{"compound": "BaLaS2", "space_group": "P63/mmc, hexagonal", "method": "r2SCAN+rVV10", "remark": "metallic, and in good metals electrons carry most of the heat", "ratio of bulk to shear moduli (K/G)": 1.81, "speed of sound (longitudinal) [km/s]": 4.68, "shear sound velocity [km/s]": 2.64, "average speed of sound [km/s]": 2.94, "Debye temperature [K]": 287, "κ_min [W/m-K]": 0.60}
{"compound": "Cu3SbSe4", "space_group": "I-42m", "system": "holes", "method": "r2SCAN+SOC", "remark": "The undoped crystal's own electrons and holes change the coefficient by 10 μV/K or more up to 10²¹ per cm³ at 300 K, up to 10²¹ at 600 K and up to 10²¹ at 900 K, and the second set's often at heavier doping and lower temperature too. Those values hang on the overlap, and on giving electrons and holes the same relaxation time. r2SCAN can close a real gap. HSE06 gives these bands no gap", "thermoelectric power at 900 K and a carrier density of 1e+18 cm⁻³ [μV K⁻¹]": 44, "thermoelectric power at 900 K and a carrier density of 1e+19 cm⁻³ [μV K⁻¹]": 44, "thermoelectric power at 900 K and a carrier density of 1e+20 cm⁻³ [μV K⁻¹]": 46, "thermoelectric power at 900 K and a carrier density of 1e+21 cm⁻³ [μV K⁻¹]": 57}
{"compound": "zinc aluminum selenide (ZnAl2Se4)", "space_group": "I-42m, tetragonal", "method": "r2SCAN meta-GGA", "average Bader charge of Zn [e]": 0.82, "average Bader charge of Al [e]": 2.22, "average Bader charge of Se [e]": -1.32}
{"compound": "Sc2ZrFe9", "space_group": "R-3m", "method": "r2SCAN meta-GGA", "bulk modulus [GPa]": 131}
{"compound": "CsSmSiS4", "space_group": "P212121, orthorhombic", "system": "hole self-trapping", "method": "r2SCAN+rVV10", "polaron self-trapping energy [eV]": 0.36, "Et − Ev [eV]": 1.59, "lattice distortion energy [eV]": 1.23, "barrier height for site-to-site hopping [eV]": 0.15}
{"compound": "VWF6", "space_group": "R-3", "method": "r2SCAN+U", "Curie temperature (Tc) [K]": 106, "magnetic ordering temperature in the mean-field approximation [K]": 148, "Weiss temperature [K]": 144, "magnon bandwidth W [meV]": 66, "spin-wave stiffness [meV Å²]": 77, "exchange stiffness A [pJ/m]": 1.4}
{"compound": "RbKAgP", "space_group": "P21/m, monoclinic", "method": "HSE06 hybrid DFT", "mean P–neighbor distance (2 nearest neighbors) [Å]": 2.453}
{"compound": "(001) V4NiB4 surface", "space_group": "C2/m, monoclinic", "system": "nonmagnetic calculation", "method": "r2SCAN meta-GGA", "surface energy [J/m²]": 3.48}
{"compound": "ScHf2Ga9", "space_group": "P4/mmm, tetragonal", "method": "r2SCAN meta-GGA", "real part of the dielectric constant at a wavelength of 633 nm": -4.5, "imaginary part of the dielectric function at 633 nm": 21}
{"compound": "Sc2Ir5B2P", "space_group": "P4/mbm, tetragonal", "method": "r2SCAN meta-GGA", "shortest Ir–B distance [Å]": 2.23, "shortest Ir–P distance [Å]": 2.58, "shortest Sc–B distance [Å]": 2.59}
{"compound": "Pd2AgSn", "space_group": "Fm-3m", "system": "(110) surface, 4.5 Å film", "method": "MACE-MPA-0 (machine-learned potential)", "surface energy [J/m²]": 0.75}
{"compound": "NbPd6Al", "space_group": "P4/mmm", "system": "(112) surface", "method": "r2SCAN meta-GGA", "surface energy [J/m²]": 1.72}
{"compound": "SrReF6", "space_group": "Fm-3m", "system": "(001) surface, 13.0 Å film", "method": "DFT-LDA", "conduction band minimum below the vacuum level [eV]": 4.10}
{"compound": "InAlRuO6", "space_group": "P-31c", "method": "r2SCAN meta-GGA", "magnetisation μ0M [T]": 0.24, "degree of spin polarisation at the Fermi energy [%]": 100}
{"compound": "Be3(BO3)2", "space_group": "R-3c, rhombohedral", "method": "r2SCAN meta-GGA", "net magnetic moment μ [μ_B/atom]": 0.00}
{"compound": "L21 ScAu2Al", "method": "SCAN", "ΔEf [eV atom⁻¹]": -0.94}